DFT results

triuranium octaoxide (space group P-31m, no. 162) was studied in BEEF-vdW (remark: doubtful: it includes the strain energy of another functional's geometry), where its energy relative to the Cmmm phase equals 263.8 meV atom⁻¹.